formula; symmetry; system; functional; remark; result; measured
BaPbZr₂O₆; Amm2; neutral point defect V_O (6-fold site), vs. pure elements, 30 atoms/cell; GGA-PBE; doubtful: it includes the strain energy of another functional's geometry; E_f 6.14 eV; -
Li₆Mn₂O₅; C2; double counting: following, kelvin: 600; PBEsol+DMFT at 600 K, paramagnetic; -; "calculated energy gap of the paramagnetic state from dynamical mean-field theory 4.0 eV; largest dynamically screened local magnetic moment along a single axis in the paramagnetic phase (DMFT) 4.8 μB; largest instantaneous local magnetic moment along one axis from DMFT 4.80 μB"; -
C; Fd-3m; -; GGA-PBEsol; -; electron band mass 0.40 m_0; electron mass 0.386 m_e (diamond, single crystal, conductivity, time-resolved cyclotron resonance)
GdCo₂Ge₂; I4/mmm; -; r²SCAN; -; "crystallographic density Dx 8.88 g/cm³; decomposition energy ΔEd (compound minus competing phases) 11 meV/atom; cohesive energy Ec 4.77 eV atom⁻¹; DOS at the Fermi level 0.49 per eV per atom"; -